Calculated properties

Crystal, Symmetry, Functional, Formation energy [eV/atom]
Mg3Pt3Al, Cmmm, r²SCAN, -0.84
SrAg6Al4, P-6m2, r²SCAN, -0.14
HfVF6, Fm-3m, r²SCAN, -3.69
Sr4Au3Bi, I4/mmm, r²SCAN, -0.84